DFT results

We ran r²SCAN on SiP2O7 (space group P63/m) and found that its percentage change in lattice constant a for a volume change of 1% is 0.45 and its percent change in lattice parameter c per 1% change in volume is 0.10.
We ran r²SCAN on Ca2AlTaO6 (space group P21/c) and found that its percentage change in lattice constant a for a volume change of 1% is 0.32, its axial strain ε_b (%) at a volume strain of 1% is 0.34 and its percent change in lattice parameter c per 1% change in volume is 0.34.
We ran r²SCAN+rVV10 on InSb2Se3 (space group P-3m1) and found that its percentage change in lattice constant a for a volume change of 1% is 0.04 and its percent change in lattice parameter c per 1% change in volume is 0.92.